DFT results

Crystal  Space group  System  Theory  Result
Cu2Nb8O21  C2/m, No. 12  -  r2SCAN  electron Fröhlich parameter αe 2.17; polaron binding energy E_pol (electron) 158 meV; average energy of the polar longitudinal-optic modes 71 meV
BiSb3Se6  Cm  -  r2SCAN+D3(BJ)  formation energy per atom -0.3 eV per atom
MoVTe4  Cm, No. 8  2D sheet, 3 layers  rVV10  cleaving energy 0.6 J/m²
Hg2TiV2S6  C2/m, No. 12  -  r2SCAN+rVV10  net spin moment 0.2 μB/atom
Sr2PdAuAs2  P-6m2, No. 187  -  PBEsol + SOC  temperature coefficient of resistivity at 300 K 0.35 % per K; ρ(77 K) 3.7 μΩ·cm; ρ_wire (8 nm, 300 K, best of three axes) 25 μΩ·cm; current-weighted electron mean free path at 300 K 14 nm; Drude scattering time τ at 300 K 19 fs; κe (Wiedemann–Franz, 300 K) 37 W/(m·K)
InAl3P2SbAs  Cm  -  r2SCAN  polycrystalline longitudinal sound velocity 5.668 km/s; vt (polycrystal) 3.214 km/s; Debye characteristic temperature from elastic data 367.1 K
CoCl2·2H2O  C2/m  -  HSE06  calculated band gap 4.6 eV
MoRuCoAl  Pmmm, No. 47  -  r2SCAN  mean atomic volume 14 Å^3/atom